Calculated properties

- hexagonal V₄GaC₃ in P6₃/mmc: PBEsol+DMFT at 600 K with a fixed double counting magnetic-ion PDOS normalized to the total DOS at the poorer DMFT gap edge (0 when the gap is absent or determined by a wide band) 0.00 %, electronic heat capacity coefficient by DMFT 7.464 mJ/(mol K²)
- cubic Ti₃SnC in Pm3̄m, double counting: fixed, bands: pbesol, kelvin: 600: PBEsol+DMFT at 600 K with a fixed double counting magnetic-ion PDOS normalized to the total DOS at the poorer DMFT gap edge (0 when the gap is absent or determined by a wide band) 0.00 %, electronic heat capacity coefficient by DMFT 13.5 mJ/(mol K²)
- tetragonal ZrNi₂Al₅ in I4/mmm: r2SCAN+DMFT at 600 K with a fixed double counting magnetic-ion PDOS normalized to the total DOS at the poorer DMFT gap edge (0 when the gap is absent or determined by a wide band) 0.00 %, electronic heat capacity coefficient by DMFT 5.44 mJ/(mol K²)
- rhombohedral CrFe₇Be₁₅Si in R3m, double counting: fixed, bands: r2scan, kelvin: 600: r2SCAN+DMFT at 600 K with a fixed double counting magnetic-ion PDOS normalized to the total DOS at the poorer DMFT gap edge (0 when the gap is absent or determined by a wide band) 0.00 %, electronic heat capacity coefficient by DMFT 110 mJ/(mol K²)
- orthorhombic CoGaSn in Pnma: PBEsol+DMFT at 600 K with a fixed double counting magnetic-ion PDOS normalized to the total DOS at the poorer DMFT gap edge (0 when the gap is absent or determined by a wide band) 0.00 %, electronic heat capacity coefficient by DMFT 6.72 mJ/(mol K²)
- cubic La₁₂Ni₆Au in Im3̄: PBEsol+DMFT at 600 K with a fixed double counting magnetic-ion PDOS normalized to the total DOS at the poorer DMFT gap edge (0 when the gap is absent or determined by a wide band) 0.00 %, electronic heat capacity coefficient by DMFT 57 mJ/(mol K²)
- cubic Cr₃Ni₂C in P4₁32, double counting: fixed, bands: r2scan, kelvin: 600: r2SCAN+DMFT at 600 K with a fixed double counting magnetic-ion PDOS normalized to the total DOS at the poorer DMFT gap edge (0 when the gap is absent or determined by a wide band) 0.00 %, electronic heat capacity coefficient by DMFT 24 mJ/(mol K²)
- monoclinic FeB₃ in P2₁/m: r2SCAN+DMFT at 600 K with a fixed double counting magnetic-ion PDOS normalized to the total DOS at the poorer DMFT gap edge (0 when the gap is absent or determined by a wide band) 0.00 %, electronic heat capacity coefficient by DMFT 9.2 mJ/(mol K²)
- L10 NiPt in P4/mmm: PBEsol+DMFT at 600 K with a fixed double counting magnetic-ion PDOS normalized to the total DOS at the poorer DMFT gap edge (0 when the gap is absent or determined by a wide band) 0.00 %, electronic heat capacity coefficient by DMFT 13.6 mJ/(mol K²) [expt.: Pt0.5Ni0.5 (alloy, disordered fcc, Fm-3m): Sommerfeld coefficient = 12.81 mJ/(mol K²) (polycrystal, disordered, low-temperature specific heat)]
- orthorhombic HfTiSb in Pnma: r2SCAN+DMFT at 600 K with a fixed double counting magnetic-ion PDOS normalized to the total DOS at the poorer DMFT gap edge (0 when the gap is absent or determined by a wide band) 0.00 %, electronic heat capacity coefficient by DMFT 7.02 mJ/(mol K²)
- Y2V2Ge2C in I4/mmm, double counting: fixed, bands: pbesol, kelvin: 600: PBEsol+DMFT at 600 K with a fixed double counting magnetic-ion PDOS normalized to the total DOS at the poorer DMFT gap edge (0 when the gap is absent or determined by a wide band) 0.00 %, electronic heat capacity coefficient by DMFT 15.4 mJ/(mol K²)
- monoclinic Ti₈C₄N₃ in C2/m: PBEsol+DMFT at 600 K with a fixed double counting magnetic-ion PDOS normalized to the total DOS at the poorer DMFT gap edge (0 when the gap is absent or determined by a wide band) 0.00 %, electronic heat capacity coefficient by DMFT 14 mJ/(mol K²)